With r2SCAN+rVV10, we obtain for LaI2Br (Cmcm) an electron mass (along b) of 1.7 m_e, an electron mass (along a) of 1.9 m_e and an electron mass (along c) of 2.2 m_e.

With DFT-LDA, we obtain for Cs<sub>5</sub>AuAsP (R3m, rhombohedral) (remark: doubtful: it includes the strain energy of another functional's geometry) a formation energy of -0.4 eV per atom.

With r²SCAN, we obtain for the La-Y-Sc compound La<sub>14</sub>YSc (P4/mmm, tetragonal) a shear modulus of 11.6 GPa, a Young's modulus of 30.1 GPa, a Poisson ratio of 0.30, a density of 6.00 g/cm³, a hydrostatic bulk modulus of 24.6 GPa and a universal anisotropy index of 1.2.

Calculations on a self-trapped electron polaron in LiAuF<sub>4</sub> (lithium tetrafluoroaurate) (C2/c, monoclinic) with r²SCAN yield a trapping energy of 1.25 eV, a level below conduction band of 2.52 eV, a distortion energy of 1.27 eV and a hopping barrier of 0.51 eV.

With r2SCAN with HSE06 band edges, we obtain for the point defect v<sub>O</sub> in Sn(SO<sub>3</sub>)<sub>2</sub> (tin(IV) sulfite) (P2<sub>1</sub>/c, monoclinic) (Wyckoff position 4e at (0.27, 0.16, 0.21)) a transition level above valence band (-1/-2) of 3.60 eV and a transition level below conduction band (-1/-2) of 0.78 eV.

With r²SCAN, we obtain for Zr<sub>4</sub>PN<sub>2</sub>S (P-6m2, hexagonal) a colour CIELAB (L*) of 78, a colour CIELAB (a*) of 6, a colour CIELAB (b*) of -3 and a colour CIELAB (C*) of 6.

With r2SCAN+rVV10, we obtain for a (10-11)-oriented surface of lanthanum zinc nitride La<sub>3</sub>ZnN (R-3c, rhombohedral) (N-terminated, with La beneath) a work function of 2.9 eV.

Calculations on the (101) surface of Ag2Ti2P2S11 (Pnma) (ending in 2 S over AgS3) with r2SCAN+rVV10 yield a surface energy of 0.4 J/m².

With SevenNet-0 (machine-learned potential), we obtain for ScSn<sub>3</sub>C<sub>3</sub>N (Pm, monoclinic) a lowest optical phonon at the zone centre (negative if imaginary) of 91.77 cm⁻¹.

Calculations on fcc Cu(111) on trigonal BaMg<sub>2</sub>P<sub>2</sub>(0001) with r2SCAN+rVV10 (remark: this method failed a lab check: work of separation) yield a work of separation of 1.43 J/m².

Calculations on a (110)-oriented surface of Ti-Ru-Ga compound Ti<sub>2</sub>Ru<sub>3</sub>Ga (P4/mmm, tetragonal) (t<sub>film</sub> = 8.6 Å) with GGA-PBEsol yield a density of states within about 0.2 eV of the Fermi level of 0.744 states/eV per atom.

With r²SCAN, we obtain for La4SnCBi (Cmcm) a states at the Fermi level per eV per atom of its element (Bi 6p) of 0.060.

With r²SCAN, we obtain for the Th-Pd compound Th<sub>2</sub>Pd (I4/mcm, tetragonal) a states at Fermi level with spin-orbit coupling of 0.98 per eV per atom.

With r²SCAN, we obtain for the magnesium indium vanadium nitride Mg<sub>2</sub>InVN<sub>4</sub> (Pmn2<sub>1</sub>, orthorhombic) a refractive indices for light polarised (along a) of 2.520, a refractive indices for light polarised (along b) of 2.247 and a refractive indices for light polarised (along c) of 2.454.

With r2SCAN+rVV10, we obtain for the thallium yttrium actinium selenide Tl<sub>3</sub>Y<sub>2</sub>AcSe<sub>6</sub> (C2/m, monoclinic) an energy above hull of 22 meV/atom, a cohesive energy of 4.59 eV/atom, a density of 6.81 g/cm³ and a formation energy with spin-orbit coupling of -1.568 eV/atom.

With r²SCAN, we obtain for the gold vanadium sulfide AuVS<sub>2</sub> (P6<sub>3</sub>/mmc, hexagonal) a shear modulus of 50.7 GPa, a Young's modulus of 127 GPa, a Poisson ratio of 0.25, a density of 7.55 g/cm³, a hydrostatic bulk modulus of 68.3 GPa and a universal anisotropy index of 2.2.